r2SCAN meta-GGA gives Pd4GeSi [Pnma] an electric field gradient V_zz at Ge of 7.73 ×10²¹ V/m², a Ge quadrupolar asymmetry parameter η_Q of 0.63, a size of the Ge NMR quadrupolar coupling C_Q of 36.6 MHz, a maximum germanium nuclear quadrupole resonance (NQR) frequency of 5.90 MHz, an electric field gradient V_zz at Si of 0.83 ×10²¹ V/m² and a Si quadrupolar asymmetry parameter η_Q of 0.27.
r2SCAN meta-GGA predicts that Eu3VO6 [Cmc21] has an electric field gradient V_zz at V of -3.76 ×10²¹ V/m², a V quadrupolar asymmetry parameter η_Q of 0.05, a size of the V NMR quadrupolar coupling C_Q of 4.73 MHz and a maximum vanadium nuclear quadrupole resonance (NQR) frequency of 1.01 MHz.
r2SCAN+U predicts that TlLa2NiO6 [P21/c] has an electric field gradient V_zz at Ni of -1.04 ×10²¹ V/m², a Ni quadrupolar asymmetry parameter η_Q of 0.05, a size of the Ni NMR quadrupolar coupling C_Q of 4.06 MHz and a maximum nickel nuclear quadrupole resonance (NQR) frequency of 2.03 MHz.
r2SCAN+rVV10 predicts that CaCl₈Li₂Th [P-1] has an electric field gradient V_zz at Li of 0.085 ×10²¹ V/m², a Li quadrupolar asymmetry parameter η_Q of 0.24, a size of the Li NMR quadrupolar coupling C_Q of 0.082 MHz, a maximum lithium nuclear quadrupole resonance (NQR) frequency of 0.041 MHz, an electric field gradient V_zz at Ca of -2.73 ×10²¹ V/m² and a Ca quadrupolar asymmetry parameter η_Q of 0.72.